First-principles data

| Crystal | Space group | Theory | Result |
|---|---|---|---|
| tetragonal V2Te | P4/nmm, #129 | vdW-DF3-opt1 | unit-cell volume (Z = 2) 107.6 Å³; volume per atom 17.93 Å³ |
| trigonal Pb3HfZr2S9 | P3m1, #156 | GGA-PBEsol | conventional cell volume (15 atoms) 378.1 Å³ |
| trigonal Na3H2F | P-3m1, #164 | r²SCAN+D3(BJ)+SOC | unit cell volume 76.32 Å³; number of atoms in the cell 6 |
| half-Heusler lanthanum platinum bismuthide | - | PET-OMat-S (machine-learned potential) | volume of the conventional unit cell (Z = 4) 338.5 Å³ |
| Bi3GaS6 | P21/m | r²SCAN+rVV10 | volume of the conventional unit cell (Z = 2) 473.6 Å³ |
| orthorhombic tin tungstate | Pnna, #52 | r²SCAN+rVV10 | cell volume V 325.2 Å³; number of atoms in the cell 24 |
| tetragonal TaMoC2 | P4/mmm, #123 | GGA-PBEsol | unit cell volume 42.32 Å³; number of formula units Z 1; volume per atom 10.58 Å³ |
| trigonal MgZn7S4Se4 | P3m1, #156 | PET-OMat-S (machine-learned potential) | cell volume V 356.1 Å³; number of formula units Z 1 |